Computed values

Cu2 Pt1 (P-3m1, #164) / mBEEF / cell volume 38.10 Å³ / number of atoms in the cell 3
Al3 Pt1 Ti2 (P6_3/mmc, #194) / r²SCAN / unit cell volume 188.3 Å³ / number of atoms in the cell 12
As2 K2 Ni1 S2 Sr2 (Cmcm, #63) / r²SCAN / unit-cell volume (36 atoms) 1059 Å³ / volume per atom 29.41 Å³
CrN (I4/mmm) / GGA-PBEsol / unit cell volume 33.76 Å³ / number of atoms in the cell 4
C1 Gd2 N2 O2 (P-3m1, #164) / r²SCAN / unit cell volume (Z = 1) 101.7 Å³ / volume per atom 14.53 Å³
C5H4INO (P2_1/c, #14) / r2SCAN+rVV10 / unit cell volume 613.4 Å³ / number of atoms in the cell 48
PtNiSn2 (P-3m1) / GGA-PBE / cell volume V (4 atoms) 76.84 Å³
Al1 As6 Ga5 (Pmm2, #25) / GGA-PBEsol / cell volume V 273.0 Å³ / number of formula units Z 1